Computed values

| compound | symmetry | system | measured | theory | remark | result |
|---|---|---|---|---|---|---|
| FeNaGe₂O₆ pyroxene | - | - | - | r2SCAN+U | - | S_vib at 50 K 11 J/(mol K); S_vib at 100 K 45 J/(mol K); S_vib at 200 K 124 J/(mol K); S_vib at 298 K 191 J/(mol K); S_vib at 600 K 338 J/(mol K); S_vib at 1000 K 458 J/(mol K) |
| a-Si₀.₅₄Al₀.₂₆Y₀.₁₄B₀.₀₆O₀.₇₉N₀.₆₅ | - | - | - | r2SCAN+rVV10 | a learned potential made the glass | vibrational entropy S_vib at 300 K 1.58 k_B per atom; zero-point energy 99.7 meV per atom |
| PtZr | #63 | - | formation enthalpy -190 kJ/mol | r²SCAN | - | energy above the hull (EAH) 0.0 meV per atom; cohesive energy per atom 6.89 eV per atom; electronic DOS g(EF) 0.38 per eV per atom; bare electronic specific heat coefficient γ 1.80 mJ/(mol K²); mass density 12.42 g/cm^3; energy of formation including the spin-orbit interaction -1.199 eV per atom |
| AgIr₂Y₅ | #140 | - | - | r²SCAN | - | energy above the hull (EAH) 4 meV per atom; cohesive energy per atom 5.37 eV per atom; electronic DOS g(EF) 0.65 per eV per atom; bare electronic specific heat coefficient γ 12.24 mJ/(mol K²); mass density 7.78 g/cm^3; energy of formation including the spin-orbit interaction -0.642 eV per atom |
| NiPt2 | Cmcm | - | - | r²SCAN | - | energy above the hull (EAH) 28 meV per atom; cohesive energy per atom 5.44 eV per atom; electronic DOS g(EF) 0.97 per eV per atom; bare electronic specific heat coefficient γ 6.84 mJ/(mol K²); mass density 17.81 g/cm^3; energy of formation including the spin-orbit interaction -0.087 eV per atom |
| Nb₂Mg₃O₈ | #12 | - | - | r²SCAN | - | S_vib at 50 K 9 J/(mol K); S_vib at 100 K 42 J/(mol K); S_vib at 200 K 134 J/(mol K); S_vib at 298 K 218 J/(mol K); S_vib at 600 K 408 J/(mol K); S_vib at 1000 K 564 J/(mol K) |
| Co₈₅B₁₅ amorphous alloy (at.%) | - | - | - | r²SCAN | a learned potential made the glass | vibrational entropy S_vib at 300 K 3.20 k_B per atom; zero-point energy 45.1 meV per atom |
| CuNi₄CoMo₂ | #123 | - | - | PBEsol+DMFT | - | Sommerfeld constant 60.416 mJ/(mol K²) |
| Rh₂Ta | #65 | - | - | r²SCAN | - | energy above the hull (EAH) 0.0 meV per atom; cohesive energy per atom 6.92 eV per atom; electronic DOS g(EF) 0.40 per eV per atom; bare electronic specific heat coefficient γ 2.85 mJ/(mol K²); mass density 14.38 g/cm^3; energy of formation including the spin-orbit interaction -0.640 eV per atom |
| IrRuLaAsP | #21 | - | - | PBEsol+DMFT | - | Sommerfeld constant 4.700 mJ/(mol K²) |
| Pd₂ScY₃ | #71 | - | - | r²SCAN | - | energy above the hull (EAH) 102 meV per atom; cohesive energy per atom 4.64 eV per atom; electronic DOS g(EF) 1.25 per eV per atom; bare electronic specific heat coefficient γ 17.64 mJ/(mol K²); mass density 5.88 g/cm^3 |
| NiPtSi | #129 | (001) slab, 12.0 Å film | - | PBEsol+DMFT | - | Sommerfeld constant 1.908 mJ/(mol K²) |
| PaHI₂ | #194 | - | - | r2SCAN+rVV10 | - | energy above the hull (EAH) 0.0 meV per atom; cohesive energy per atom 3.99 eV per atom; electronic DOS g(EF) 0.06 per eV per atom; bare electronic specific heat coefficient γ 0.56 mJ/(mol K²); mass density 7.39 g/cm^3; energy of formation including the spin-orbit interaction -0.938 eV per atom |
| Si₃As₄ | #215 | - | - | r²SCAN | - | S_vib at 50 K 18.2 J/(mol K); S_vib at 100 K 59.5 J/(mol K); S_vib at 200 K 136.5 J/(mol K); S_vib at 298 K 194.6 J/(mol K); S_vib at 600 K 308.7 J/(mol K); S_vib at 1000 K 395.5 J/(mol K) |
| ZnNi₂P | #62 | - | - | r²SCAN | - | energy above the hull (EAH) 30 meV per atom; cohesive energy per atom 3.93 eV per atom; electronic DOS g(EF) 0.26 per eV per atom; bare electronic specific heat coefficient γ 2.44 mJ/(mol K²); mass density 7.44 g/cm^3 |
| Bi₂SnIn₂Ba | #26 | - | - | r2SCAN+rVV10 | - | energy above the hull (EAH) 154 meV per atom; cohesive energy per atom 2.97 eV per atom; electronic DOS g(EF) 0.39 per eV per atom; bare electronic specific heat coefficient γ 5.46 mJ/(mol K²); mass density 7.46 g/cm^3; energy of formation including the spin-orbit interaction -0.286 eV per atom |
| IrRh2Co3Ni2 | C2/m | - | - | PBEsol+DMFT | - | Sommerfeld constant 109.92 mJ/(mol K²) |
| OsPb₂Tl₂O₆ | #12 | - | - | r²SCAN | - | energy above the hull (EAH) 75 meV per atom; cohesive energy per atom 4.20 eV per atom; electronic DOS g(EF) 0.18 per eV per atom; bare electronic specific heat coefficient γ 4.7 mJ/(mol K²); mass density 9.19 g/cm^3; energy of formation including the spin-orbit interaction -0.952 eV per atom |
| Zn₃AuCu₃ | #2 | - | - | r²SCAN | - | energy above the hull (EAH) 33 meV per atom; cohesive energy per atom 2.89 eV per atom; electronic DOS g(EF) 0.28 per eV per atom; bare electronic specific heat coefficient γ 4.55 mJ/(mol K²); mass density 10.41 g/cm^3; energy of formation including the spin-orbit interaction -0.110 eV per atom |
| Pt₂Rh₇Fe₂ | #2 | - | - | r²SCAN | - | energy above the hull (EAH) 51 meV per atom; cohesive energy per atom 5.45 eV per atom; electronic DOS g(EF) 1.07 per eV per atom; bare electronic specific heat coefficient γ 27.8 mJ/(mol K²); mass density 13.33 g/cm^3; energy of formation including the spin-orbit interaction -0.101 eV per atom |
| Ag₅Co₆Ta | #65 | - | - | PBEsol+DMFT | - | Sommerfeld constant 263.5 mJ/(mol K²) |
| a-Si₄₈H₂₉N₂₃ (ρ = 2.464 g/cm³) | - | - | - | r2SCAN+rVV10 | a learned potential made the glass | vibrational entropy S_vib at 300 K 1.41 k_B per atom; zero-point energy 131 meV per atom |
| BaSnSi2O6 | Cmcm | - | - | r²SCAN | - | constant-volume heat capacity at 50 K 38 J/(mol K); constant-volume heat capacity at 100 K 83 J/(mol K); constant-volume heat capacity at 200 K 141 J/(mol K); constant-volume heat capacity at 298 K 175 J/(mol K); constant-volume heat capacity at 600 K 221 J/(mol K); constant-volume heat capacity at 1000 K 238 J/(mol K) |
| GaCo₄Ti | #216 | on the lattice of LuCo4Ga | - | PBEsol+DMFT | - | Sommerfeld constant 43.950 mJ/(mol K²) |